Simulation summary

## Cu2IrTi3 (Cmmm)
r2SCAN results
net moment: 0.00 μB/atom

## AuNbZrHf (P4mm)
r2SCAN results
permittivity at 633 nm (ε1): -5.2
permittivity at 633 nm (ε2): 19